- FeK2IO6 in R-3m: r²SCAN unit cell volume (hexagonal axes, Z = 9) 1155 Å³